Computed values

Fm-3m PbF₂(111) on a F-43m CdS(111)A substrate, lattice match 2; r2SCAN+rVV10; interface separation energy: 0.662 J/m2; minimum interfacial distance: 2.34 Å; interface dipole: -0.0809 eV
InGaZnO4 glass, Ga on the Zn site, averaged over sites, EF = E_VBM, μ_Ga from α-Ga, μ_Zn from hcp Zn; r2SCAN (remark: the same calculation in HSE06 failed its lab check; a learned potential made the glass; only 1 of 6 sites gave a value); formation energy of the defect with charge -1: 2.00 eV
Ga₄YZr [I-4m2, no. 119]; r2SCAN; smallest gallium–gallium separation d_min: 2.32 Å; nearest-neighbour Zr–Ga distance: 3.07 Å; nearest-neighbour Y–Ga distance: 3.09 Å
INiO₆Tl [P312, no. 149]; r2SCAN; intraband plasma frequency: 0.67 eV; v_F,rms: 1.74 ×10⁵ m/s; product of resistivity and mean free path: 309 ×10⁻¹⁶ Ω m²; ħω_p,min: 0.65 eV; largest principal plasma frequency: 0.69 eV; product of resistivity and electron mean free path along the most favourable axis: 303 ×10⁻¹⁶ Ω m²
AgBi₂NiZn [P4/nmm, no. 129]; r2SCAN+rVV10; volume per atom: 20.2 Å^3/atom
IrPdSi [F-43m]; r2SCAN; K_0: 229 GPa
Mg₂O₆ScU [R3, no. 146]; r2SCAN+U shifted to the HSE06 gap; static refractive index n(0): 1.97; ion-clamped dielectric constant: 3.88; n at 589 nm: 2.01; Δn (long-wavelength limit): 0.005; birefringence at a wavelength of 589 nm: 0.004; Abbe number V_d: 35
Ir₃La [R-3m, no. 166]; HSE06; ΔE_f: -0.58 eV atom⁻¹
PbSn₅Te₆ [C2/m, no. 12], (010) facet, 13.4-Å-thick slab; HSEsol; E_vac − E_CBM: 4.04 eV
ZB AsGa; HSE06 with spin–orbit coupling; undoped conductivity σ divided by scattering time τ at 900 K: 0.0017 ×10¹⁸ per Ω m s
B4 MgSe, Ce atom occupying a Mg lattice site; r2SCAN+rVV10 with HSE06 band edges (remark: further charges may be stable); emission FWHM at room temperature for hole capture in charge state 0: 0.32 eV
Cu₈Fe₂O₂₁P₄ [C2/m, no. 12]; r2SCAN+U; average Bader volume of Cu: 10.6 Å^3; average Bader volume of Fe: 7.6 Å^3; average Bader volume of P: 2.8 Å^3; average Bader volume of O: 13.9 Å^3
Mg(0001)/HfC(001) (rock salt structure) stack; r2SCAN+rVV10; work of interfacial separation per unit area: 1.64 J/m2; work of adhesion (limited to the metal's work of cohesion): 1.33 J/m2; equilibrium wetting angle θ_eq: 0 degrees; interfacial spacing d: 2.37 Å
Hg₂ITe [Ima2, no. 46]; r2SCAN+rVV10; nearest-neighbour Hg–Te distance: 2.71 Å; nearest-neighbour Hg–I distance: 3.27 Å
Co₉MoTa₂ [P4/mmm, no. 123]; r2SCAN; mean imaginary part of the interband dielectric function from 800 to 2500 nm: 34
PuPt2 [Fd-3m]; r2SCAN; calculated energy gap: 0.00 eV; vs experiment: band gap 0 eV (MgCu2 type, metallic, no gap)